We ran HSE06+BSE on K3Mg2F7 in I4/mmm, tetragonal and found that its electron–hole binding energy of the lowest direct excitonic state is 2.004 eV, its lowest optically allowed excitonic transition energy is 7.256 eV and its n_BSE(589 nm) is 1.467.
When AlB2N3 in Cmc21 (+3% biaxial strain in the (001) plane, other dimensions held) is calculated with HSE06+BSE, the electron–hole binding energy of the lowest direct excitonic state is 0.381 eV and the n_BSE(589 nm) is 2.194.
When MgCN2 in P63/mmc (+0.75% shear strain between [1-100] and [11-20]) is calculated with HSE06+BSE, the electron–hole binding energy of the lowest direct excitonic state is 1.204 eV and the n_BSE(589 nm) is 1.897.
We ran HSE06+BSE on C6H2B2Cl2O4 in P-1, triclinic and found that its electron–hole binding energy of the lowest direct excitonic state is 1.620 eV, its lowest optically allowed excitonic transition energy is 3.062 eV and its n_BSE(589 nm) is 1.875.
When hafnium silicate in F-43m, cubic (-2.4% uniaxial strain along [110]) is calculated with G0W0+BSE, the electron–hole binding energy of the lowest direct excitonic state is 1.245 eV and the n_BSE(589 nm) is 1.583.
We ran G0W0+BSE on Ba2MoO5 in I4mm, tetragonal and found that its electron–hole binding energy of the lowest direct excitonic state is 1.931 eV, its lowest optically allowed excitonic transition energy is 3.601 eV and its n_BSE(589 nm) is 1.889.
We ran HSE06+BSE on α-vanadium(V) oxide in Pmmn, orthorhombic (+2.25% shear strain between [010] and [100]) and found that its electron–hole binding energy of the lowest direct excitonic state is 1.207 eV and its lowest optically allowed excitonic transition energy is 2.981 eV.
We ran HSE06+BSE on KTiF5 in Immm (on the lattice of KZrF5) and found that its electron–hole binding energy of the lowest direct excitonic state is 4.113 eV and its lowest optically allowed excitonic transition energy is 3.389 eV.